Calculated properties

BaSr2LaRh (P4/mmm) by r²SCAN → lightness in the CIE L*a*b* color space 76, CIE a* 0.00, yellowness (b*) -5, chroma C* 5
ScSe3 (Cmcm) by r²SCAN+rVV10 → lightness in the CIE L*a*b* color space 76, CIE a* 20, yellowness (b*) 3, chroma C* 20
SrAuIn (Pnma) by r²SCAN → lightness in the CIE L*a*b* color space 79, CIE a* -2, yellowness (b*) -2, chroma C* 3
La2IrGa3 (Cm) by r²SCAN → lightness in the CIE L*a*b* color space 78, CIE a* 0.00, yellowness (b*) 2, chroma C* 2